Calculated properties

compound; space group; theory; remark; ΔE_mix vs. Fm-3m Pt and Fm-3m Cu [meV per atom]
CuPt; P4/mmm; rSCAN; doubtful: it includes the strain energy of another functional's geometry; -154.3